Simulation summary

PET-MAD-S 1.6+D3(BJ) (machine-learned potential) run on NaSnN (space group P63mc) finished: unit-cell volume = 102.2 Å³, number of atoms in the cell = 6
DFT (r2SCAN) run on Sc5Mo2C7 (space group Immm) finished: unit-cell volume = 324.8 Å³, number of formula units Z = 2
DFT (PBEsol) run on In3Au4Sb (space group No. 65) (remark: doubtful: it relaxed to a cell whose proportions differ from the given one's by over 8%) finished: unit-cell volume (16 atoms) = 354.7 Å³
r2SCAN+U run on CrGeO4 (space group I41md) finished: unit-cell volume = 225.4 Å³, number of atoms in the cell = 24
DFT (PBEsol) run on InGa2PSb2 (space group I-4m2) finished: unit-cell volume (Z = 2) = 328.2 Å³
hybrid DFT (HSE06) run on Er2GeO5 (space group No. 15) finished: unit-cell volume (Z = 12) = 1396 Å³, volume per atom = 14.54 Å³
DFT (r2SCAN) run on NaCl-type ZnTe finished: unit-cell volume (Z = 4) = 187.1 Å³
DFT (r2SCAN) run on MnCu4Se4 (space group No. 166) finished: unit-cell volume (hexagonal axes) = 523.5 Å³, number of atoms in the cell = 27, volume per atom = 19.39 Å³
DFT (r2SCAN) run on Mg4TiSiO8 (space group P3m1) finished: unit-cell volume = 151.6 Å³, number of atoms in the cell = 14, volume per atom = 10.83 Å³
DFT (PBE) run on MoTaN2 (space group No. 174) finished: unit-cell volume (Z = 3) = 134.8 Å³
DFT (r2SCAN) run on LaFeO3 (space group P4/mbm) finished: unit-cell volume = 120.6 Å³, number of formula units Z = 2
MACE-MPA-0 (machine-learned potential) run on AlOsBa2Se6 (space group No. 225) finished: unit-cell volume (40 atoms) = 1038 Å³
PET-OMat-S (machine-learned potential) run on Ni4GeSi3 (space group Pm) finished: unit-cell volume = 99.96 Å³, number of formula units Z = 1
MACE-MPA-0 (machine-learned potential) run on NiPtAl2O8 (space group Pmmm) finished: unit-cell volume = 120.9 Å³, number of atoms in the cell = 12
DFT-LDA run on SnO2 (space group No. 164) finished: unit-cell volume (3 atoms) = 38.61 Å³
DFT (r2SCAN) run on CoScGe (space group No. 139) finished: unit-cell volume = 193.2 Å³, number of atoms in the cell = 12, volume per atom = 16.10 Å³
EAM (force field) run on Ti (space group Fm-3m) finished: unit-cell volume (4 atoms) = 71.72 Å³
HSE06+D3 run on AgInO5As (space group No. 2) finished: unit-cell volume = 401.6 Å³, number of atoms in the cell = 32
DFT (PBEsol) run on NaN3 (space group C2/m) finished: unit-cell volume (Z = 2) = 115.9 Å³
DFT (PBE) run on SnPdBa (space group No. 198) finished: unit-cell volume = 373.8 Å³, number of atoms in the cell = 12, volume per atom = 31.15 Å³
DFT (r2SCAN) run on GaAgAu2 (space group No. 1) finished: unit-cell volume (Z = 20) = 1414 Å³
DFT (r2SCAN) run on Ti3CoB (space group Pm-3m) finished: unit-cell volume (Z = 1) = 75.20 Å³
PET-MAD-S 1.6 (machine-learned potential) run on ordered Mg0.25Hg0.75Se0.5Te0.5 (space group No. 35) finished: unit-cell volume = 510.0 Å³, number of atoms in the cell = 16, volume per atom = 31.88 Å³
r2SCAN+rVV10 run on PbBaF6 (space group No. 2) finished: unit-cell volume (Z = 4) = 473.3 Å³, volume per atom = 14.79 Å³